Calculated properties

| Compound | Symmetry | Case | Theory | Result |
|---|---|---|---|---|
| triclinic Ge4Se3S | #2 | - | r2SCAN+rVV10 | lattice thermal conductivity along the a axis at 300 K from the Boltzmann transport equation with r2SCAN 4.95 W/m·K; b-axis κl at T = 300 K obtained by solving the BTE with the r²SCAN functional 4.83 W/m·K; phonon thermal conductivity along the c axis at 300 K from r2SCAN Boltzmann transport calculations 2.08 W/m·K; mean free path above which phonons carry half of the heat at 300 K (Boltzmann transport, r²SCAN) 36.9 nm; Tr(κL)/3 of the isotopically pure material at 300 K (BTE, r2SCAN functional) 4.15 W/m·K; four-phonon scattering fraction for heat-carrying modes at 300 K from the Boltzmann transport equation with r2SCAN 9.0 % |
| rhombohedral In2S2Se | #166 | - | r2SCAN+D3(BJ) | atomic volume 23.3 A^3/atom |
| WSi | P4/nmm | - | PBEsol+SOC | maximum phonon energy 52 meV |
| cubic copper titanium selenide Cu3TiSe4 | #215 | - | DFT-r2SCAN | unscreened Drude plasma energy 2.16 eV; lowest bulk plasmon energy 0.86 eV; transparency window width above the plasmon energy 0.00 eV; solar absorptance of an opaque sample 74 %; fraction of daylight transmitted by a 10-nm-thick film 69 %; average imaginary part of the interband relative permittivity (800–2500 nm) 3.2 |
| monoclinic C10H8I2N2Zn | #15 | - | r2SCAN+rVV10 | electron effective mass m* 4.50 m_e |
| monoclinic Ir2GeP4S | #12 | temperature: 300 | Boltzmann equation in PET-MAD, on a structure that the potential relaxed and DFT didn't | relative weight of the Wigner coherence term in κ_lat at 300 K (BTE with an ML interatomic potential) 0.81 %; relative weight of the four-phonon channel in the scattering of phonons that carry heat, from MLIP-based Boltzmann transport at 300 K 2.4 %; MFP below which phonons contribute 50% of κ_lat at 300 K (ML potential, BTE) 230.9 nm; a-axis lattice thermal conductivity at 300 K (BTE, machine-learned potential) 21.97 W/m·K; lattice thermal conductivity along the b axis at 300 K from the Boltzmann transport equation with a machine-learning potential 19.77 W/m·K; lattice contribution to the c-axis thermal conductivity at 300 K from Boltzmann transport theory with a machine learning potential (MLP) 18.55 W/m·K |
| cubic titanium indium nitride Ti3InN | #221 | (111) biaxial strain, ε∥ = +2.4%, ε⊥ = 0 | DFT-PBEsol | E_strain 17.05 meV/atom; average in-plane normal stress (+ tensile, − compressive) 7.788 GPa |
| hexagonal Zr5PdBi3 intermetallic | #193 | - | DFT-r2SCAN | average imaginary part of the interband relative permittivity (800–2500 nm) 35 |